Computed values

1. CaY2Ge4O12 in Cmme: DFT-r2SCAN bulk modulus 124 GPa
2. MoFeNi2 in I4/mmm: DFT-r2SCAN bulk modulus 215 GPa
3. Ca3W2N6 in I4/mmm: DFT-r2SCAN bulk modulus 153 GPa
4. wurtzite-derived magnesium germanium nitride: r2SCAN+rVV10 bulk modulus 165 GPa
5. Be15Ge16AsP32 in P-4: DFT-r2SCAN bulk modulus 87 GPa
6. MoV5GeSi in Pmm2: DFT-r2SCAN bulk modulus 212 GPa
7. FePdIrO6 in P-31c: r2SCAN+U bulk modulus 189 GPa
8. BiMg2CaN in P4/mmm: DFT-r2SCAN bulk modulus 72 GPa
9. CoVSe4 in Cm: r2SCAN+rVV10 bulk modulus 47 GPa
10. Bi3Ba4 in I-43d: r2SCAN+rVV10 bulk modulus 28 GPa
11. Mn2YB2 in I4/mmm: DFT-r2SCAN bulk modulus 123 GPa
12. GaMgNi in Amm2: DFT-PBEsol bulk modulus 87 GPa
13. NbZn2Al in P4/mmm: DFT-HSE06 bulk modulus 131 GPa
14. SrMg2H6 in P4/mmm: r2SCAN+rVV10 bulk modulus 45 GPa
15. Hg2GeO4 in Fddd: DFT-r2SCAN bulk modulus 69 GPa
16. RhNiLaSbP in P4/nmm: DFT-r2SCAN bulk modulus 125 GPa
17. GaY2SbO7 in Imma: DFT-r2SCAN bulk modulus 192 GPa
18. VPaO5 in Pma2: r2SCAN+U bulk modulus 162 GPa
19. MgIn2 in I4/mcm: SevenNet-l3i5 (machine-learned potential) bulk modulus 32 GPa
20. In2Nb5 in C2/m: MACE-MPA-0 (machine-learned potential) bulk modulus 141 GPa
21. Mo2GeSi3 in C2: DFT-PBEsol bulk modulus 206 GPa
22. Al20Cr2Y in Fd-3m: DFT-r2SCAN bulk modulus 94 GPa
23. CoFe2Mn2 in R3m: DFT-r2SCAN bulk modulus 138 GPa
24. AlZr2N in P6_3/mmc: DFT-r2SCAN bulk modulus 151 GPa
25. PbPd2Y2 in P4/mbm: DFT-r2SCAN bulk modulus 90 GPa
26. AgCu2PtSc4 in R-3m: DFT-r2SCAN bulk modulus 106 GPa
27. Zr3La4O12 in P1: DFT-r2SCAN bulk modulus 111 GPa
28. Bi2Zr2Ba in I4/mmm: r2SCAN+rVV10 bulk modulus 50 GPa
29. Rh2Ru2Cr in I4/mmm: DFT-r2SCAN bulk modulus 251 GPa
30. Co21Ge2B6 in Fm-3m: DFT-r2SCAN bulk modulus 239 GPa
31. Cu3GeSi2O9 in P-1: r2SCAN+U bulk modulus 82 GPa
32. GaIn3Sc4 in P4/mmm: DFT-r2SCAN bulk modulus 74 GPa